monoclinic K2PbNpCl8 (P2/m) | r²SCAN+rVV10 | ΔE_f: -2.03 eV per atom
orthorhombic Y2CoCuGe4 (Amm2) | r2SCAN | Y 4d partial density of states at the Fermi level per eV per Y atom: 0.40 | Co 3d partial density of states at the Fermi level per eV per Co atom: 0.72 | Cu 3d partial density of states at the Fermi level per eV per Cu atom: 0.11 | Ge 4s partial density of states at the Fermi level per eV per Ge atom: 0.045 | Ge 4p partial density of states at the Fermi level per eV per Ge atom: 0.22
B1 ScN | r2SCAN | mass per unit volume: 4.30 g/cm3 | E_compound − E_competing phases: -280 meV atom⁻¹ | cohesive energy: 6.59 eV per atom [measured: density = 4.21 g/cm³ (cubic, theoretical (fully dense) density), cohesive energy = 6.7 eV per atom (rock-salt)]
La0.75Gd1.25Sn2O7 (Fd-3m), random alloy | r2SCAN | avg. NN spacing (Gd–O): 2.48 angstrom | avg. NN spacing (La–O): 2.54 angstrom